DFT results

| Formula | Symmetry | Theory | m(Ta) [Bohr magnetons] | m(Fe) [Bohr magnetons] |
|---|---|---|---|---|
| Fe2 Pd8 Ta1 | C2/m | r2SCAN meta-GGA | -0.15 | 3.46 |